Computed values

Crystal & Space group & Method & Result \\
\hline
Ge$_2$Te$_3$ & R$\bar{3}$m, No. 166 & r²SCAN+rVV10 & worst-axis ρ$_{0λ}$ 22.5 ×10⁻¹⁶ Ω m² \\
RhIrPt & I4mm & DFT-r2SCAN & worst-axis ρ$_{0λ}$ 5.13 ×10⁻¹⁶ Ω m² \\
Zr$_2$Ni$_2$Rh$_4$B & I4/mmm, No. 139 & DFT-r2SCAN & worst-axis ρ$_{0λ}$ 23.2 ×10⁻¹⁶ Ω m²; spin polarization of the current -5 % \\
Ti3ZnO & Cmcm & DFT-r2SCAN & worst-axis ρ$_{0λ}$ 34.8 ×10⁻¹⁶ Ω m² \\
BiGaAsO6 & P-31c & DFT-r2SCAN & worst-axis ρ$_{0λ}$ 31.6 ×10⁻¹⁶ Ω m² \\
La$_5$Ni$_2$In & I4/mcm, No. 140 & DFT-r2SCAN & worst-axis ρ$_{0λ}$ 28.5 ×10⁻¹⁶ Ω m²; spin polarization of the current 3 % \\
CaNbRu & P4/nmm, No. 129 & DFT-r2SCAN & worst-axis ρ$_{0λ}$ 44.3 ×10⁻¹⁶ Ω m²; spin polarization of the current 28 % \\
Y2Zn3 & Fdd2 & DFT-r2SCAN & worst-axis ρ$_{0λ}$ 26.1 ×10⁻¹⁶ Ω m²; spin polarization of the current 9 % \\
NaMn3V4O12 & C2/m & r²SCAN+U & worst-axis ρ$_{0λ}$ 309 ×10⁻¹⁶ Ω m²; spin polarization of the current 100 % \\
BaIr$_4$Ge$_6$ & I$\bar{4}$2m, No. 121 & DFT-r2SCAN & worst-axis ρ$_{0λ}$ 224 ×10⁻¹⁶ Ω m² \\
NdCo12B6 & R-3m & DFT-r2SCAN & worst-axis ρ$_{0λ}$ 18.0 ×10⁻¹⁶ Ω m²; spin polarization of the current 55 % \\
Ba$_2$Pt$_4$Sn$_3$As & P$\bar{4}$m2, No. 115 & DFT-r2SCAN & worst-axis ρ$_{0λ}$ 90.0 ×10⁻¹⁶ Ω m² \\
Y4Mg3Zn & P4/mmm & DFT-r2SCAN & worst-axis ρ$_{0λ}$ 20.6 ×10⁻¹⁶ Ω m²; spin polarization of the current 16 % \\
RhSn$_4$ & I4$_1$/acd, No. 142 & DFT-r2SCAN & worst-axis ρ$_{0λ}$ 28.1 ×10⁻¹⁶ Ω m² \\
Ti$_2$Co$_3$Si & P6$_3$/mmc, No. 194 & DFT-r2SCAN & worst-axis ρ$_{0λ}$ 14.8 ×10⁻¹⁶ Ω m²; spin polarization of the current -7 % \\
Sc$_3$Pd$_2$Al$_7$ & R$\bar{3}$m, No. 166 & DFT-r2SCAN & worst-axis ρ$_{0λ}$ 28.3 ×10⁻¹⁶ Ω m² \\
NbNiB$_3$ & Cmcm, No. 63 & DFT-r2SCAN & worst-axis ρ$_{0λ}$ 15.9 ×10⁻¹⁶ Ω m²; spin polarization of the current -8 % \\
Zr$_3$Zn$_2$Al$_3$ & Cmcm, No. 63 & DFT-r2SCAN & worst-axis ρ$_{0λ}$ 29.4 ×10⁻¹⁶ Ω m² \\
Mg$_{10}$Zn$_3$Ga$_3$ & P$\bar{6}$2m, No. 189 & DFT-r2SCAN & worst-axis ρ$_{0λ}$ 17.4 ×10⁻¹⁶ Ω m² \\
Cr$_3$Rh$_4$Ga & I4/mmm, No. 139 & DFT-r2SCAN & worst-axis ρ$_{0λ}$ 19.8 ×10⁻¹⁶ Ω m² \\
Sc$_3$MgN & Cm, No. 8 & DFT-r2SCAN & worst-axis ρ$_{0λ}$ 73.5 ×10⁻¹⁶ Ω m²; spin polarization of the current -6 % \\
Ca$_2$Ni$_3$IrSn$_4$ & P$\bar{4}$m2, No. 115 & DFT-r2SCAN & worst-axis ρ$_{0λ}$ 32.3 ×10⁻¹⁶ Ω m² \\
Y$_4$Bi$_3$Se & Cmmm, No. 65 & r²SCAN+rVV10 & worst-axis ρ$_{0λ}$ 30.6 ×10⁻¹⁶ Ω m² \\
Pd$_2$PtBi$_4$ & C2/m, No. 12 & r²SCAN+rVV10 & worst-axis ρ$_{0λ}$ 20.3 ×10⁻¹⁶ Ω m² \\